We ran r²SCAN+U+rVV10 on KSrMnCl5 (space group C2/c) and found that its E_form is -2.18 eV/atom.
When Br₅I₂Mg₂Rb₃ (space group I4/mmm, no. 139) is calculated with HSE06, the theoretical minimum direct energy gap is 4.16 eV, the theoretical band gap including spin-orbit coupling is 3.84 eV and the theoretical min. direct gap (incl. SOC) is 3.84 eV.